Formula; Space group; Functional; Result
C5NCl5; Pc; r2SCAN+rVV10; "first-order pressure coefficient of the electronic gap -112 meV/GPa; calculated dE_g/d ln V 1.45 eV; calculated change in the smallest direct energy gap per unit volumetric strain 1.45 eV; bulk modulus under hydrostatic loading 13.0 GPa"
La3FeAlS7; P63; r²SCAN; "first-order pressure coefficient of the electronic gap -7.6 meV/GPa; calculated dE_g/d ln V 0.45 eV; calculated change in the smallest direct energy gap per unit volumetric strain 0.30 eV; logarithmic volume derivative of the magnetic moment 0.20; bulk modulus under hydrostatic loading 58.9 GPa"
Li4TaNb3O12; R3; r²SCAN; "first-order pressure coefficient of the electronic gap 8.4 meV/GPa; calculated dE_g/d ln V -1.01 eV; bulk modulus under hydrostatic loading 120 GPa"
Eu2SiS4; P21/m; r²SCAN; "first-order pressure coefficient of the electronic gap -52.2 meV/GPa; calculated dE_g/d ln V 2.08 eV; calculated change in the smallest direct energy gap per unit volumetric strain 1.85 eV; logarithmic volume derivative of the magnetic moment 0.01; bulk modulus under hydrostatic loading 40.0 GPa"
BaB2O3(OH)2; P2/c; r²SCAN; "first-order pressure coefficient of the electronic gap 69.9 meV/GPa; calculated dE_g/d ln V -6.40 eV; calculated change in the smallest direct energy gap per unit volumetric strain -6.40 eV; bulk modulus under hydrostatic loading 91.6 GPa"
Ca12Bi4PN3; Im-3m; r2SCAN+rVV10; "first-order pressure coefficient of the electronic gap -28.7 meV/GPa; calculated dE_g/d ln V 1.57 eV; bulk modulus under hydrostatic loading 54.7 GPa"
Sr2(SeO4)F2; C2/c; r²SCAN; "first-order pressure coefficient of the electronic gap 37.5 meV/GPa; calculated dE_g/d ln V -2.59 eV; calculated change in the smallest direct energy gap per unit volumetric strain -2.74 eV; bulk modulus under hydrostatic loading 69.0 GPa"
CuMn2(AsO4)2; P-1; r2SCAN+U; "first-order pressure coefficient of the electronic gap -39.7 meV/GPa; calculated dE_g/d ln V 2.32 eV; calculated change in the smallest direct energy gap per unit volumetric strain 2.24 eV; logarithmic volume derivative of the magnetic moment 0.07; bulk modulus under hydrostatic loading 58.3 GPa"